With DFT-r2SCAN, we obtain for Sn6AuNi5 [R-3] (-1.5% biaxial strain in the (0001) plane) an out-of-plane strain ε_⊥ for the (0001) orientation of 1.452 %.